formula & space group & functional & volume of the conventional unit cell [Å³] & number of atoms in the cell \\
\hline
Sn2PbO3 & Pmmn & rev-vdW-DF2 & 225.2 & 12 \\